Computed values

formula; symmetry; theory; result
CsRbOsO2F4; Cm; SevenNet-l3i5 (machine-learned potential); "volume of the conventional unit cell 340.7 Å³; number of formula units Z 2"
Te; P4_1, no. 76; rev-vdW-DF2; "volume of the conventional unit cell 133.6 Å³; number of atoms in the cell 4; volume per atom 33.40 Å³"
V4NiGa; Cmmm, no. 65; SevenNet-0 (machine-learned potential); volume of the conventional unit cell (12 atoms) 160.6 Å³
ZnSnN2; Pca21; PET-OMAD-S (machine-learned potential); "volume of the conventional unit cell (Z = 4) 216.4 Å³; volume per atom 13.53 Å³"
Nb2VCo3; P6_3/mmc, no. 194; r²SCAN; "volume of the conventional unit cell (Z = 2) 158.9 Å³; volume per atom 13.24 Å³"
WMoPtNi; Pmmm, no. 47; PBEsol; "volume of the conventional unit cell 55.90 Å³; number of atoms in the cell 4"
BiInTe3; R3m, no. 160; r²SCAN; volume of the conventional unit cell (hexagonal axes, 15 atoms) 479.9 Å³
B1 CsH; -; HSE06+D3; "volume of the conventional unit cell 239.0 Å³; number of atoms in the cell 8"
GeSn4SiN8; Pm; MACE-MPA-0 (machine-learned potential); "volume of the conventional unit cell 212.0 Å³; number of formula units Z 1"
HfZr3Se8; I-42m, no. 121; PBE; "volume of the conventional unit cell 585.3 Å³; number of formula units Z 2; volume per atom 24.39 Å³"
Tl2PbI4; C2/m, no. 12; r²SCAN; volume of the conventional unit cell (14 atoms) 618.3 Å³
hexagonal CrH; -; r²SCAN; volume of the conventional unit cell (4 atoms) 31.16 Å³
TaNb4P5; Amm2, no. 38; r²SCAN; "volume of the conventional unit cell (20 atoms) 319.0 Å³; volume per atom 15.95 Å³"
Ga6Te2Se3S; P3m1; r2SCAN+D3(BJ); "volume of the conventional unit cell 309.5 Å³; number of atoms in the cell 12"
Mg2Zn2SeTe3; P-4m2, no. 115; LDA; "volume of the conventional unit cell (8 atoms) 227.9 Å³; volume per atom 28.48 Å³"
AlInN2; P3m1, no. 156; PBE+D3(BJ); "volume of the conventional unit cell 128.4 Å³; number of formula units Z 3"
SrMgSb; I4/mmm, no. 139; MACE-MPA-0 (machine-learned potential); "volume of the conventional unit cell 365.0 Å³; number of atoms in the cell 12"
Cu3AgCd2Ge2S2Te6; P1, no. 1; PBEsol; "volume of the conventional unit cell 421.2 Å³; number of formula units Z 1"
LaRh6Ge3Sb; P-6m2, no. 187; r²SCAN; volume of the conventional unit cell (11 atoms) 181.4 Å³
Mo4SiB4; P-4m2, no. 115; r²SCAN; "volume of the conventional unit cell 94.23 Å³; number of atoms in the cell 9; volume per atom 10.47 Å³"
NaInBr3; R-3, no. 148; optB86b-vdW; volume of the conventional unit cell (hexagonal axes, Z = 6) 941.4 Å³
MoAlSb; I4mm; r²SCAN; "volume of the conventional unit cell 102.3 Å³; number of formula units Z 2"
Ge2Sn; Imm2, no. 44; GFN1-xTB (tight binding); volume of the conventional unit cell (12 atoms) 320.5 Å³
Ni3PdIn2; I4mm, no. 107; PBE; volume of the conventional unit cell (Z = 2) 190.6 Å³
Ba2LaCoO6; Fm-3m, no. 225; r²SCAN; volume of the conventional unit cell (Z = 4) 585.5 Å³
K3SbS4; Cmc2_1, no. 36; B3LYP; "volume of the conventional unit cell (Z = 4) 1018 Å³; volume per atom 31.80 Å³"
BaSrInSbO6; F-43m, no. 216; r²SCAN; "volume of the conventional unit cell 556.4 Å³; number of formula units Z 4"
Ba6IrAu; R3, no. 146; r²SCAN; volume of the conventional unit cell (hexagonal axes, Z = 3) 1271 Å³
CoFCl; P21/m; rVV10; "volume of the conventional unit cell 103.0 Å³; number of formula units Z 2"
Hf2SnC; R3m, no. 160; r²SCAN; "volume of the conventional unit cell (hexagonal axes) 208.2 Å³; number of formula units Z 3"
Zr3InN; Pm-3m, no. 221; r²SCAN; "volume of the conventional unit cell 91.67 Å³; number of atoms in the cell 5"
Li6Cd5SnSb4; P1, no. 1; r2SCAN+rVV10; "volume of the conventional unit cell 371.4 Å³; number of formula units Z 1"